## Ba4Bi3 in I-43d
MACE-MPA-0 (machine-learned potential) results
unit cell volume: 1287 Å³
number of atoms in the cell: 28